| compound | symmetry | theory | superconducting Tc within the isotropic approximation to Eliashberg theory [K] |
|---|---|---|---|
| AlBa2GeSi2 | P-6m2, hexagonal | isotropic Eliashberg theory in PBEsol | 6.2 |
| TlLu | Pm-3m, cubic | isotropic Eliashberg theory in PBEsol | 0.3 |
| CaSiH | Cmcm | isotropic Eliashberg theory in r2SCAN | 2.3 |
| AlPtMgLi | F-43m, cubic | isotropic Eliashberg theory in PBEsol | 0.0 |
| Nb3N4 | P-6m2, hexagonal | isotropic Eliashberg theory in PBEsol | 7.3 |
| ReZr6Te2 | P-62m, hexagonal | isotropic Eliashberg theory in PBEsol | 5.7 |
| Ga2Ru2LaH | P4/mmm, tetragonal | isotropic Eliashberg theory in PBEsol | 9.9 |
| Be2CuPd | Fm-3m, cubic | isotropic Eliashberg theory in PBEsol | 0.9 |